Simulation summary

Task: estimate the r2SCAN+rVV10 result for a film of palladium(001) on anatase-structured titanium dioxide (001) (remark: this method failed a lab check: a work of adhesion's change between two substrates).
Answer: work of separation 1.44 J/m², work of adhesion (at most twice the metal's surface energy) 1.44 J/m² and contact angle 108 degrees

Task: estimate the r2SCAN+rVV10 result for CuGeSiP3 [Cc].
Answer: net moment 0.00 μB per atom